Computed values

With r2SCAN, we obtain for YAuAl in P-6m2 a resistivity × MFP, worst axis of 24.5 ×10⁻¹⁶ Ω m².
With r2SCAN, we obtain for Au2Bi in I4/mmm a resistivity × MFP, worst axis of 12.4 ×10⁻¹⁶ Ω m².
With r2SCAN, we obtain for Mn2Co5GeB2 in P4/mbm a resistivity × MFP, worst axis of 26.6 ×10⁻¹⁶ Ω m² and a spin polarization of the current of 37 %.
Calculations on ordered Ta0.5Nb0.5Ga in Pmc2_1 with r2SCAN yield a resistivity × MFP, worst axis of 45.3 ×10⁻¹⁶ Ω m².
Calculations on Zr3Pd3In2Al in Amm2 with r2SCAN yield a resistivity × MFP, worst axis of 210 ×10⁻¹⁶ Ω m².
With r2SCAN, we obtain for Ti2NbPt in P4_2/mmc a resistivity × MFP, worst axis of 22.5 ×10⁻¹⁶ Ω m².
With r²SCAN+rVV10, we obtain for MnGaCr2Te6 in R3 a resistivity × MFP, worst axis of 102 ×10⁻¹⁶ Ω m² and a spin polarization of the current of 100 %.
Calculations on HfNbGeC in P-3m1 with r2SCAN yield a resistivity × MFP, worst axis of 27.6 ×10⁻¹⁶ Ω m².
With r2SCAN, we obtain for Pt3Al2 in P-3m1 a resistivity × MFP, worst axis of 10.4 ×10⁻¹⁶ Ω m².
With r2SCAN, we obtain for La5Zn2Ga5 in C2/m a resistivity × MFP, worst axis of 34.6 ×10⁻¹⁶ Ω m².
With r²SCAN+rVV10, we obtain for Ca2GaBiP in P2_1/m a resistivity × MFP, worst axis of 75.8 ×10⁻¹⁶ Ω m².
Calculations on Pd13Se2 in P-1 with r2SCAN yield a resistivity × MFP, worst axis of 19.5 ×10⁻¹⁶ Ω m².